First-principles data

With a fit to the RPA's screening (on r²SCAN's bands), we obtain for ordered Ge$_{0.5}$Si$_{0.5}$As in P2/m, monoclinic a screening parameter of 1.05 Å⁻¹. With a fit to the RPA's screening (on r²SCAN's bands), we obtain for BiInS3 in Cmc21 a screening parameter of 1.23 Å⁻¹. Calculations on Sr$_3$LaAlNb$_4$SiO$_{14}$ in P2$_1$, monoclinic with a fit to the RPA's screening (on r²SCAN's bands) yield a screening parameter of 1.34 Å⁻¹. Calculations on Rb$_2$HgSnS$_4$ in C2, monoclinic with a fit to the RPA's screening (on r²SCAN's bands) yield a screening parameter of 1.20 Å⁻¹.